HSE06 run on Ti3Nb3Ir2 (Pmm2) finished: unit cell volume (8 atoms) = 129.3 Å³, volume per atom = 16.16 Å³
HSE06 run on Pd₅Re (Cmmm) finished: unit cell volume (Z = 2) = 175.8 Å³
PBE run on NiCoF₄ (Cmmm) finished: unit cell volume (12 atoms) = 141.5 Å³
LDA run on GaB₂NSb₂ (P3m1) finished: unit cell volume (6 atoms) = 94.26 Å³
PET-OMAD-S (machine-learned potential) run on ordered TiPtSn₀.₅Si₀.₅ (P4̄m2) finished: unit cell volume (6 atoms) = 107.9 Å³
r²SCAN run on NiUSi₃ (Cmmm) finished: unit cell volume = 327.6 Å³, number of atoms in the cell = 20, volume per atom = 16.38 Å³
r²SCAN run on trimagnesium diphosphide (P3̄m1) finished: unit cell volume (5 atoms) = 97.19 Å³, volume per atom = 19.44 Å³
r²SCAN run on zinc-blende AlAs (F-43m) finished: unit cell volume (Z = 4) = 182.9 Å³
r2SCAN+rVV10 run on CrMo4O15 (P1) finished: unit cell volume = 521.2 Å³, number of atoms in the cell = 40
SevenNet-0 (machine-learned potential) run on ordered Cs₀.₂₅K₀.₇₅HO (P1) finished: unit cell volume (12 atoms) = 189.9 Å³, volume per atom = 15.82 Å³
PBEsol run on TlCuSSe (I2₁2₁2₁) finished: unit cell volume (16 atoms) = 374.1 Å³, volume per atom = 23.38 Å³
r2SCAN+U run on Sr5Co2F16 (Ccce) finished: unit cell volume (92 atoms) = 1361 Å³
r2SCAN+rVV10 run on Cu₃TaPo₄ (P4̄3m) finished: unit cell volume = 219.4 Å³, number of atoms in the cell = 8, volume per atom = 27.42 Å³
r²SCAN run on Cd2Hg5Te7 (R3m) finished: unit cell volume (hexagonal axes) = 1489 Å³, number of formula units Z = 3
PBEsol run on CoRuGeSi (P2₁) finished: unit cell volume = 100.3 Å³, number of atoms in the cell = 8
r2SCAN+D3(BJ) run on SnAl₂ZnO₆ (P3̄m1) finished: unit cell volume (10 atoms) = 110.9 Å³, volume per atom = 11.09 Å³
r2SCAN+U run on NiSrSi₂O₆ (C2/c) finished: unit cell volume (Z = 4) = 458.8 Å³
MS2 run on BiAlRbH (P3m1) finished: unit cell volume (4 atoms) = 113.0 Å³
r²SCAN run on Mo₆Ti₃₀Rb₂N₃₉ (P3̄1m) finished: unit cell volume = 784.6 Å³, number of atoms in the cell = 77
r²SCAN run on La₂CaTe₃ (P3̄m1) finished: unit cell volume = 202.2 Å³, number of formula units Z = 1, volume per atom = 33.70 Å³
HSE06 run on BaCF (C2/m) finished: unit cell volume = 258.5 Å³, number of formula units Z = 4
PBE run on ordered Hg₀.₅Zn₀.₅S₀.₅Te₀.₅ (R3m) finished: unit cell volume (hexagonal axes) = 336.3 Å³, number of atoms in the cell = 12
PET-OMat-S (machine-learned potential) run on TiHfC (Pmn2₁) finished: unit cell volume (Z = 2) = 89.13 Å³
GFN1-xTB (tight binding) run on SnSi₄C₅ (P3m1) finished: unit cell volume = 116.5 Å³, number of formula units Z = 1
r²SCAN run on Pd6Te3Se (R3) finished: unit cell volume (hexagonal axes) = 625.6 Å³, number of formula units Z = 3
r2SCAN+U run on FeKRb₂F₅ (P4̄2₁m) finished: unit cell volume = 655.9 Å³, number of atoms in the cell = 36, volume per atom = 18.22 Å³
PBEsol run on Cd2Sn2As2BiSb (C2) finished: unit cell volume (Z = 2) = 505.1 Å³, volume per atom = 31.57 Å³
Hartree-Fock run on Al₂Ga₃InN₆ (C222) finished: unit cell volume (24 atoms) = 280.0 Å³
r²SCAN run on Al₆Cu₂Ru₃Co (I4mm) finished: unit cell volume (Z = 2) = 308.3 Å³, volume per atom = 12.85 Å³
r²SCAN run on CuBi₃O₆ (Cmc2₁) finished: unit cell volume (40 atoms) = 581.2 Å³
r²SCAN run on Co₄Mn₃Ge (P4/mmm) finished: unit cell volume = 92.76 Å³, number of atoms in the cell = 8
GFN1-xTB (tight binding) run on NiCo₄Si₁₀ (C2/m) finished: unit cell volume = 415.4 Å³, number of formula units Z = 2, volume per atom = 13.85 Å³